Calculated properties

According to rev-vdW-DF2, AgPdTe4 (space group No. 164) has a share of the equilibrium shape on its main form of face of 54 %, an elongation of the equilibrium shape of 1, a sphericity of the equilibrium shape of 0.92 and a formation energy of a 5 nm particle of -0.058 eV per atom.
According to r²SCAN, Ti4MoCo (space group No. 156) (remark: 34% if the elements aren't told apart) has a share of the equilibrium shape on its main form of face of 19 %.